At the r²SCAN level, O4 Pr2 Si1 Te1 (No. 57) shows a m$_{e}$* of 0.95 m0.
According to HSE06 + spin-orbit coupling, holes in AsTeSe (C2/m) has a thermoelectric power at 300 K and a carrier density of 1e+18 cm⁻³ of 275 μV/K, a thermoelectric power at 300 K and a carrier density of 1e+19 cm⁻³ of 126 μV/K, a thermoelectric power at 300 K and a carrier density of 1e+20 cm⁻³ of 114 μV/K and a thermoelectric power at 300 K and a carrier density of 1e+21 cm⁻³ of 25 μV/K.